DFT results

## TiAsTe (Immm, no. 71)
r²SCAN results
Wulff-shape surface energy Σγ_hkl A<sub>hkl</sub>/ΣA_hkl: 0.47 J/m^2
largest {hkl} Wulff area fraction: 73 %
flatness of the equilibrium crystal habit: 1.97
crystal elongation from the Wulff construction: 1.44
equilibrium crystal shape (ECS) sphericity Ψ: 0.75
formation energy at a particle size of 5 nm: -0.661 eV atom⁻¹

## Nb<sub>2</sub>PdS<sub>6</sub> (C2/m, no. 12)
r2SCAN+rVV10 results
Wulff-shape surface energy Σγ_hkl A<sub>hkl</sub>/ΣA_hkl: 0.39 J/m^2
largest {hkl} Wulff area fraction: 59 %
flatness of the equilibrium crystal habit: 2.64
crystal elongation from the Wulff construction: 1.95
formation energy at a particle size of 5 nm: -0.883 eV atom⁻¹

## Cs<sub>2</sub>Ir<sub>8</sub>BeAl<sub>5</sub>Ge<sub>2</sub> (I4/mmm, no. 139)
r2SCAN+rVV10 results
Wulff-shape surface energy Σγ_hkl A<sub>hkl</sub>/ΣA_hkl: 0.32 J/m^2
largest {hkl} Wulff area fraction: 88 %
flatness of the equilibrium crystal habit: 13.54
crystal elongation from the Wulff construction: 1
equilibrium crystal shape (ECS) sphericity Ψ: 0.38